Calculated properties

Formula	Theory	Remark	Cahill-Pohl minimum thermal conductivity at 300 K [W/(m·K)]	Cahill-Pohl lower limit to the thermal conductivity at high T [W/(m·K)]	Longitudinal sound speed cL [km s⁻¹]	Transverse speed of sound [km s⁻¹]
a-Zr0.55Nb0.25Al0.2O2.025	r²SCAN+rVV10	a learned potential made the glass	1.1	1.3	6.02	3.16
a-Sn0.56In0.39Si0.05O1.805	r²SCAN+rVV10	a learned potential made the glass	0.95	1.1	5.24	2.66